First-principles data

According to r²SCAN, harmonic, Ca2RuSi2 (C2/m) has an upper bound over lower bound of the lowest forbidden phonon frequency range (DFT-r2SCAN, 1 if there is none) of 1.15, a zero-point energy (r2SCAN) of 39.2 meV atom⁻¹ and a r2SCAN vibrational entropy at 298 K of 140.0 J/(mol K).